Calculated properties

crystal	symmetry	method	result
CsTlSiSeS2	C2/m	r²SCAN+rVV10	field gradient Vzz (Cs) 3.18 ×10²¹ V/m²; field gradient's asymmetry (Cs) 0.03; quadrupole coupling size (Cs) 0.264 MHz; highest NQR line (Cs) 0.057 MHz; field gradient Vzz (Tl) -11.6 ×10²¹ V/m²; field gradient's asymmetry (Tl) 0.31
AuAmBr6	C2/m	r²SCAN+rVV10	distance to the next valence band of its spin 0.07 eV